Computed values

Crystal  Space group  System  Functional  Remark  Result
monoclinic zirconium(IV) oxide  -  strontium-tantalum pair (Sr_{Zr}–Ta_{Zr})  DFT-HSE06  the host may rearrange around Sr_Zr–Ta_Zr(+1); the host may rearrange around Sr_Zr(+2)  Eb (> 0 is attractive) for Fermi level at the host's own trapped hole's level -0.27 eV
α-quartz silicon(IV) oxide  -  carbon-sodium pair (C_{Si}–Naᵢ)  PBE0  the host may rearrange around C_Si–Na_i(-1); C_Si–Na_i can rearrange into a lower defect; the host may rearrange around Na_i(-1)  Eb (> 0 is attractive) for (C_{Si}-Naᵢ)⁻ formed from C_{Si}⁰ + Naᵢ⁻ 1.96 eV
indium gallium zinc oxide (InGaZnO₄)  P2/m, No. 10  lithium-fluorine pair (Li_{Zn}–Fᵢ), compositionally ordered alloy  PBE0  Li_Zn–F_i can rearrange into a lower defect; F_i(+1) can rearrange into a lower defect; F_i can rearrange into a lower defect  Eb (> 0 is attractive) for (Li_{Zn}-Fᵢ)⁺ formed from Li_{Zn}⁰ + Fᵢ⁺ 0.46 eV
m-hafnium(IV) oxide  -  aluminum-sulfur pair (Al_{Hf}–S_{O})  PBE0  Al_Hf–S_O(+7) has rearranged away from the named sites; the host may rearrange around Al_Hf–S_O(+7); Al_Hf–S_O(+7) may not be converged; the host may rearrange around Al_Hf(+1); the host may rearrange around S_O(+6); S_O(+6) may not be converged; a level of Al_Hf–S_O may be missing  Eb (> 0 is attractive) for (Al_{Hf}-S_{O})⁷⁺ formed from Al_{Hf}⁺ + S_{O}⁶⁺ 3.65 eV
cubic boron nitride  -  vacancy-hydrogen pair (v_{N}–Hᵢ)  DFT-HSE06  v_N–H_i can rearrange into a lower defect; v_N can rearrange into a lower defect  Eb (> 0 is attractive) for (v_{N}-Hᵢ)⁺ formed from v_{N}⁺ + Hᵢ⁰ 4.05 eV; Eb (> 0 is attractive) for (v_{N}-Hᵢ)⁰ formed from v_{N}⁺ + Hᵢ⁻ 4.63 eV
rutile germanium(IV) oxide  P4₂/mnm, No. 136  antimony-vacancy pair (Sb_{Ge}–v_{O})  PBE0  -  Eb (> 0 is attractive) for (Sb_{Ge}-v_{O})³⁺ formed from Sb_{Ge}⁺ + v_{O}²⁺ -1.48 eV; Eb (> 0 is attractive) for (Sb_{Ge}-v_{O})⁺ formed from Sb_{Ge}⁺ + v_{O}⁰ 1.35 eV
2H-moly disulfide  P6₃/mmc, No. 194  fluorine-niobium pair (F_{S}–Nb_{Mo})  DFT-HSE06  -  Eb (> 0 is attractive) for (F_{S}-Nb_{Mo})⁰ formed from F_{S}⁺ + Nb_{Mo}⁻ 0.86 eV; Eb (> 0 is attractive) for (F_{S}-Nb_{Mo})⁻ formed from F_{S}⁰ + Nb_{Mo}⁻ 0.36 eV